First-principles data

- HfS2 (P-3m1), carriers: holes: PBEsol, with HSE06's band energies mobility of holes in the c direction for tetragonal, trigonal or hexagonal symmetry 12 cm² V⁻¹ s⁻¹, hole weighted mobility μw (mobility × DOS mass^(3/2)) 34 cm² V⁻¹ s⁻¹, momentum relaxation time τm for holes 10 fs, p-type Seebeck coefficient magnitude predicted by that model for 10¹⁸ carriers/cm³ 480 μV/K, HSE06 valence-band density-of-states mass 1.10 m₀